First-principles data

Formula & Space group & System & Theory & Remark & Result \\
\hline
A15 V3Pd & - & - & PET-OMAD-S (machine-learned potential) & - & GH 89.24 GPa; VRH Young's modulus 234.2 GPa; elastic modulus C11 365.3 GPa; elastic modulus C12 128.8 GPa; elastic modulus C44 73.82 GPa; highest Γ-point phonon frequency of the simulation cell 277.7 1/cm \\
CaIn2I2Br2 & C2/m & - & r²SCAN+rVV10 & - & formation energy relative to the convex hull 75 meV per atom; atomisation energy per atom 3.12 eV/atom; mass per unit volume 4.37 g/cm3; SOC-corrected formation energy -1.195 eV/atom \\
SrMg3Si2 & C2/m & - & HSE06+SOC & - & relaxation-time-normalized electrical conductivity of the undoped crystal at 300 K 140 ×10¹⁸ per Ω m s; relaxation-time-normalized electrical conductivity of the undoped crystal at 600 K 130 ×10¹⁸ per Ω m s; relaxation-time-normalized electrical conductivity of the undoped crystal at 900 K 130 ×10¹⁸ per Ω m s \\
Ag4InF7 & P-1 & - & r2SCAN & - & atomic volume 14.4 A^3/atom \\
RbAg2CrCl8 & P-1 & - & r²SCAN+U+rVV10 & - & distance between the nearest chromium and chlorine atoms 2.35 Å; distance between the nearest silver and chlorine atoms 2.45 Å; distance between the nearest rubidium and chlorine atoms 3.34 Å \\
Sr5Nb5O17 & Pnnm & - & r2SCAN & - & Bader partial charge averaged over Sr sites 1.65 e; Bader partial charge averaged over Nb sites 2.77 e; Bader partial charge averaged over O sites -1.30 e \\
Sr3Ca3As4P2 & P-62m & free holes & r²SCAN+SOC & The undoped crystal's own electrons and holes change the coefficient by 10 μV/K or more up to 10¹⁹ per cm³ at 600 K and up to 10²⁰ at 900 K, and the second set's often at heavier doping and lower temperature too. Those values, of which some even have their sign reversed, hang on the gap, and on giving electrons and holes the same relaxation time. r2SCAN usually makes a gap too narrow. HSE06 gives these bands a gap of 0.65 eV & Seebeck coefficient S at T = 900 K and doping concentration 1e+18 cm⁻³ -162 μV K⁻¹; Seebeck coefficient S at T = 900 K and doping concentration 1e+19 cm⁻³ 4 μV K⁻¹; Seebeck coefficient S at T = 900 K and doping concentration 1e+20 cm⁻³ 212 μV K⁻¹; Seebeck coefficient S at T = 900 K and doping concentration 1e+21 cm⁻³ 81 μV K⁻¹ \\
AgV3O8 & P2_1/m & - & r2SCAN & - & elastic stiffness constant C11 48.4 GPa; elastic stiffness constant C12 26.2 GPa; elastic stiffness constant C13 42.9 GPa; elastic stiffness constant C22 206 GPa; elastic stiffness constant C23 74.8 GPa; elastic stiffness constant C33 147 GPa \\